DFT results

TlNdSe2 (space group R-3m), holes by r²SCAN+SOC -> maximum S²σ/τ at 900 K for abs(S) ≥ 100 μV/K 12 ×10¹⁰ W/(m K² s)
β-MgSO4, conduction-band electrons by HSE06+SOC -> (PF/τ)_max (300 K) 3.0 ×10¹⁰ W/(m K² s), (PF/τ)_max (600 K) 8.2 ×10¹⁰ W/(m K² s), (PF/τ)_max (900 K) 15 ×10¹⁰ W/(m K² s)